With WC, we obtain for tetragonal TiHfSb (space group No. 139) a density of states within about 0.2 eV of the Fermi level of 1.024 states/eV per atom.
Calculations on trigonal Fe5Ge (space group No. 164) (+1% equibiaxial strain in (11-20)) with DFT-PBEsol yield a density of states within about 0.2 eV of the Fermi level of 0.839 states/eV per atom, a spin polarisation near the Fermi level of -20.80 %, a largest spin moment on one atom of 2.382 μB and a mean in-plane stress, positive in tension of 3.555 GPa.
With DFT (r2SCAN), we obtain for monoclinic MgSn2 (space group No. 15) (keeping the MgIn2 lattice) a density of states within about 0.2 eV of the Fermi level of 0.441 states/eV per atom, a Drude plasma energy (mean over directions) of 7.063 eV and a resistivity times mean free path, ρλ (mean over directions) of 10.29 10⁻¹⁶ Ω m².
With mTASK, we obtain for tetragonal CoAg2Cu2 (space group No. 139) (+1% equibiaxial strain in (001)) a density of states within about 0.2 eV of the Fermi level of 0.371 states/eV per atom, a spin polarisation near the Fermi level of -34.24 % and a largest spin moment on one atom of 2.010 μB.
Calculations on tetragonal Nb3Au (space group No. 123) with DFT (r2SCAN) yield a density of states within about 0.2 eV of the Fermi level of 0.894 states/eV per atom and a mean Fermi velocity of 3.907 10⁵ m/s.
With DFT (r2SCAN), we obtain for hexagonal NbCoGa (space group No. 189) (keeping the NbCoSn lattice) a density of states within about 0.2 eV of the Fermi level of 0.790 states/eV per atom.
With r2SCAN+SOC, we obtain for hexagonal Hf2PbN (space group No. 194) a density of states within about 0.2 eV of the Fermi level of 0.396 states/eV per atom.
Calculations on Ba2LaIrO6 (space group C2/m) with BEEF-vdW yield a density of states within about 0.2 eV of the Fermi level of 0.382 states/eV per atom, a spin polarisation near the Fermi level of -98.26 % and a largest spin moment on one atom of 1.161 μB.
With HSEsol+SOC, we obtain for tetragonal Ta2Pd (space group No. 129) ([001], [100] shear strain component = +2.25%) a density of states within about 0.2 eV of the Fermi level of 0.642 states/eV per atom, an energy relative to the unstrained cell of 2.644 meV/atom and a shear stress of 2.307 GPa.
Calculations on cubic SrZn4Sn (space group No. 216) with DFT-PBEsol yield a density of states within about 0.2 eV of the Fermi level of 0.452 states/eV per atom.
Calculations on cubic ZrCo3B (space group No. 221) with HSE12s yield a density of states within about 0.2 eV of the Fermi level of 0.094 states/eV per atom, a shear modulus (Hill average) of 109.1 GPa, a Young's modulus (Hill average) of 285.4 GPa, an elastic constant C11 of 455.5 GPa, an elastic constant C12 of 143.4 GPa and an elastic constant C44 of 85.63 GPa.
Calculations on tetragonal BaCu2P2 (space group No. 139) with WC yield a density of states within about 0.2 eV of the Fermi level of 0.481 states/eV per atom.
Experiment gives unstrained CrS (monoclinic, C2/c) an ordered moment of 3.4 μB (for Cr, neutron diffraction). With MS0, we obtain for CrS (space group P63/mmc) (on the lattice of CrSe) a density of states within about 0.2 eV of the Fermi level of 0.456 states/eV per atom, a spin polarisation near the Fermi level of 100 % and a largest spin moment on one atom of 3.860 μB.
With DFT-PBEsol, we obtain for UPt4Sn (space group F-43m) (remark: doubtful) a density of states within about 0.2 eV of the Fermi level of 1.601 states/eV per atom and a largest spin moment on one atom of 1.893 μB.
With MN15-L, we obtain for AlB2-type YSi2 ([0001], [1-100] shear strain component = +3.6%) a density of states within about 0.2 eV of the Fermi level of 0.575 states/eV per atom and a mean Fermi velocity of 7.044 10⁵ m/s.
With DFT-PBEsol, we obtain for tetragonal Ti2Fe2Rh2ZnAl (space group No. 115) a density of states within about 0.2 eV of the Fermi level of 0.898 states/eV per atom, a spin polarisation near the Fermi level of -23.77 %, a shear modulus (Hill average) of 95.70 GPa, a Young's modulus (Hill average) of 249.0 GPa, an elastic constant C11 of 340.5 GPa and an elastic constant C12 of 129.9 GPa.
With TM, we obtain for monoclinic Ni4TeS3 (space group No. 6) (-0.75% [100] uniaxial strain) a density of states within about 0.2 eV of the Fermi level of 0.727 states/eV per atom.
Calculations on tetragonal FeAlGe (space group No. 107) with AM05 yield a density of states within about 0.2 eV of the Fermi level of 0.315 states/eV per atom, a mean Fermi velocity of 3.864 10⁵ m/s, a spin polarisation near the Fermi level of 41.57 % and a largest spin moment on one atom of 1.104 μB.
With DFT (LDA), we obtain for cubic AlAg3 (space group No. 221) a density of states within about 0.2 eV of the Fermi level of 0.285 states/eV per atom and a mean Fermi velocity of 12.18 10⁵ m/s.
Calculations on hexagonal NbCuB (space group No. 189) with hybrid DFT (HSE06) yield a density of states within about 0.2 eV of the Fermi level of 0.327 states/eV per atom.
Calculations on monoclinic HfSnS3Se (space group No. 8) (-2.4% axial strain along [010] at fixed cross-section) with DFT (LDA) yield a density of states within about 0.2 eV of the Fermi level of 0.160 states/eV per atom.
With r2SCAN+D3(BJ)-ATM, we obtain for a (1 1 0)-oriented surface of cubic IrPtSi (space group No. 216) (thickness t = 8.0 Å) a density of states within about 0.2 eV of the Fermi level of 0.483 states/eV per atom.
With vdW-DF3-opt2, we obtain for TaGe (space group P-6m2) a density of states within about 0.2 eV of the Fermi level of 0.430 states/eV per atom and a mean Fermi velocity of 6.313 10⁵ m/s.
With TM, we obtain for Mg3Al (space group Fm-3m) a density of states within about 0.2 eV of the Fermi level of 0.386 states/eV per atom and a mean Fermi velocity of 11.14 10⁵ m/s.